crystal & space group & system & functional & longitudinal modulus, as AMSET was given it [GPa] \\
\hline
MgHg2Cd2Te5 & I-4m2 & - & strained cells' stresses (r2SCAN+rVV10) & 60 \\
trigonal Ag1 Sc1 Se2 & P-3m1, No. 164 & - & strained cells' stresses (r2SCAN) & 98 \\
monoclinic Ge2 S2 Se1 & Cc, No. 9 & - & strained cells' stresses (r2SCAN+rVV10) & 22 \\
ZrGeO4 & I41/a & - & strained cells' stresses (r2SCAN) & 358 \\
PdSeS & Pca21 & temperature: 900, bands: hse06, carriers: electrons, doping: 19 & strained cells' stresses (r2SCAN+rVV10) & 79 \\
rhombohedral ordered Cd$_{0.8}$Zn$_{0.2}$Se & R3m, No. 160 & - & strained cells' stresses (r2SCAN) & 75 \\
AgBSe2 & Pna21 & temperature: 900, bands: hse06, carriers: electrons, doping: 19 & strained cells' stresses (r2SCAN) & 112 \\
tetragonal ordered Mg$_{0.5}$Cd$_{0.5}$S & P-4m2, No. 115 & - & strained cells' stresses (r2SCAN) & 85 \\
tetragonal Ag1 Al1 Te2 & I-42d, No. 122 & - & strained cells' stresses (r2SCAN+rVV10) & 73 \\
beta-NaFeO2-type LiGaS$_{2}$ & - & - & strained cells' stresses (r2SCAN+rVV10) & 81 \\